DFT results

DFT (PBEsol) predicts that FePt6Ni (space group P4/mmm) has a net moment of 4.80 μB/formula unit.
r2SCAN meta-GGA predicts that NiPd4Pt3 (space group I4/mmm) has a net moment of 2.74 μB/formula unit.
r2SCAN meta-GGA predicts that LiCa2AlGe2 (space group Pmc21, orthorhombic) has a net moment of 0.00 μB/formula unit.
r2SCAN+rVV10 gives RuNi6Al (space group P4/mmm, tetragonal) (remark: another spin order may be lower) a net moment of 5.42 μB/formula unit.
DFT (PBEsol) gives Ca2YFe3O8 (space group P4/mmm, tetragonal) (remark: another spin order may be lower) a net moment of 10.17 μB/formula unit.
r2SCAN+U predicts that Ba7PbCu4Ir4O24 (space group P2, monoclinic) has a net moment of 0.00 μB/formula unit.
r2SCAN meta-GGA gives EuInAlGe2 (space group P3m1, trigonal) (remark: another spin order may be lower) a net moment of 6.94 μB/formula unit.
r2SCAN meta-GGA predicts that TlAlW2O8 (space group P-3m1, trigonal) has a net moment of 0.00 μB/formula unit.